cubic Zn₆WO₈ in Fm3̄m, no. 225
functional: r²SCAN
conventional cell volume: 650.6 Å³
number of atoms in the cell: 60

K3BP2 in C2/c
functional: GGA-PBEsol
conventional cell volume: 674.2 Å³
number of atoms in the cell: 24

trigonal PrAl₃Br₁₂ in P3₁21, no. 152
functional: r²SCAN+rVV10
conventional cell volume (48 atoms): 1686 Å³

tetragonal Hf₃Si₂ in P4/mbm, no. 127
functional: GGA-PBEsol
conventional cell volume: 176.0 Å³
number of formula units Z: 2

Mg3Au4Ge in R-3m
functional: r²SCAN
conventional cell volume (hexagonal axes, Z = 3): 423.4 Å³
volume per atom: 17.64 Å³

monoclinic In₃Ga₃Sb₂As₂P₂ in Cm, no. 8
functional: GGA-PBEsol
conventional cell volume (Z = 2): 629.1 Å³

Zr2TiSnS2Se6 in P1
functional: rVV10
conventional cell volume: 301.9 Å³
number of formula units Z: 1

monoclinic Li₃FeAl₂O₆ in C2/m, no. 12
functional: HSE
conventional cell volume: 200.6 Å³
number of formula units Z: 2

HfZr2Si3O12 in Fddd
functional: r²SCAN
conventional cell volume (Z = 8): 1568 Å³

rhombohedral PdPtAg₂ in R3̄m, no. 166
functional: r²SCAN
conventional cell volume (hexagonal axes): 191.5 Å³
number of atoms in the cell: 12

CaNiCu2 in R3m
functional: r²SCAN
conventional cell volume (hexagonal axes, 12 atoms): 209.3 Å³

trigonal Cd₂HgS₃ in P3m1, no. 156
functional: MACE-MPA-0 (machine-learned potential)
conventional cell volume (12 atoms): 319.1 Å³

Na2AlGaS4 in I-4
functional: AM05
conventional cell volume (16 atoms): 366.3 Å³

tetragonal BaRuIrAs₂ in I4̄m2, no. 119
functional: OFR2
conventional cell volume (10 atoms): 211.1 Å³

CoCuAgAl3 in I4/mmm
functional: r²SCAN
conventional cell volume: 321.4 Å³
number of atoms in the cell: 24

cubic YZrInGa in F4̄3m, no. 216
functional: r²SCAN
conventional cell volume: 360.3 Å³
number of formula units Z: 4

cubic neptunium(IV) oxide in Fm3̄m, no. 225
functional: GGA-PBEsol
conventional cell volume (12 atoms): 150.6 Å³

tetragonal Zr₃Si in P4₂/n, no. 86
functional: r²SCAN+D3(BJ)
conventional cell volume (Z = 8): 651.0 Å³
volume per atom: 20.34 Å³

orthorhombic Al₂SnGeS₆ in Fdd2, no. 43
functional: r²SCAN+rVV10
conventional cell volume: 3750 Å³
number of atoms in the cell: 160
volume per atom: 23.44 Å³

orthorhombic CdZn₄Te₅ in Imm2, no. 44
functional: r²SCAN
conventional cell volume: 596.1 Å³
number of formula units Z: 2

rhombohedral HfTiSnS₆ in R3̄, no. 148
functional: r²SCAN+rVV10
conventional cell volume (hexagonal axes, 54 atoms): 1176 Å³

trigonal CaNiF₆ in P3̄1c, no. 163
functional: r²SCAN
conventional cell volume (16 atoms): 209.8 Å³
volume per atom: 13.11 Å³

Ba3NP in P63/mmc
functional: HSE
conventional cell volume: 295.4 Å³
number of atoms in the cell: 10
volume per atom: 29.54 Å³

Ni2Rh3 in C2/m
functional: r²SCAN
conventional cell volume (10 atoms): 126.8 Å³

tetragonal Zr₃Ni₂Cu in P4/mmm, no. 123
functional: r²SCAN
conventional cell volume: 99.57 Å³
number of formula units Z: 1

rhombohedral Mg₇SnO₈ in R3̄m, no. 166
functional: MACE-MPA-0 (machine-learned potential)
conventional cell volume (hexagonal axes, 48 atoms): 501.2 Å³

tetragonal TaV₂Fe₃ in P4/mmm, no. 123
functional: PET-OMat-S (machine-learned potential)
conventional cell volume (Z = 1): 75.49 Å³

tetragonal K₂CoN in I4/mcm, no. 140
functional: r²SCAN
conventional cell volume: 438.7 Å³
number of formula units Z: 4

rhombohedral MgCdGe₂O₆ in R3, no. 146
functional: GGA-PBEsol
conventional cell volume (hexagonal axes, 30 atoms): 316.8 Å³
volume per atom: 10.56 Å³

monoclinic Y₆ScGaN₈ in C2/m, no. 12
functional: PET-OMat-S+D3(BJ) (machine-learned potential)
conventional cell volume: 429.5 Å³
number of formula units Z: 2

Ti2CuAl2 in Fmm2
functional: PET-OMat-S (machine-learned potential)
conventional cell volume: 304.3 Å³
number of atoms in the cell: 20

rhombohedral NaLi₄NBr₂ in R3̄m, no. 166
functional: HSE
conventional cell volume (hexagonal axes, Z = 3): 396.1 Å³
volume per atom: 16.51 Å³